formula, symmetry, case, functional, remark, result
cubic Rb₂TiF₆, "Fm3̄m, #225", p-type transport, HSE06 with spin–orbit coupling, "The holes are so heavy that they may hop rather than move in bands, which the calculation assumes", Seebeck coefficient α for a doping density of 1e+18/cm³ at 300 K 855 μV/K; Seebeck coefficient α for a doping density of 1e+19/cm³ at 300 K 656 μV/K; Seebeck coefficient α for a doping density of 1e+20/cm³ at 300 K 458 μV/K; Seebeck coefficient α for a doping density of 1e+21/cm³ at 300 K 259 μV/K
Na₄K₂I₅Cl, "C2/m, #12", +3.6% shear strain between [010] and [001], DSH, doubtful: the differences between the cells may be largely numerical noise or rounding, theoretical energy gap 5.9 eV
cubic PrB₆(111) on top of cubic Si(111), -, -, r²SCAN+rVV10, -, d_min (film–substrate) 2.11 Å
rock-salt SrO, Fm-3m, +0.8% biaxial strain in the (001) plane, GGA-PBEsol, -, strain energy per atom 1.226 meV/atom; average in-plane stress (tensile positive) 1.578 GPa
RbPuNbO₆, "C2, #5", -, r²SCAN, -, E_above_hull 69 meV/atom; E_coh per atom 5.72 eV atom⁻¹; theoretical density 5.08 g/cm^3; DFT+SOC formation energy -2.713 eV atom⁻¹
ZnBr2, I41/acd, -, HSEsol, -, theoretical smallest valence-to-conduction band separation at the same k-point 4.72 eV
Im-3m Fe(100) on P63mc BeO(11-20), -, -, r²SCAN+rVV10, this method failed a lab check: work of separation, work of separation (WoS) 0.787 J/m^2
TaW, P4/nmm, (101) surface, r²SCAN, -, work function φ 4.4 eV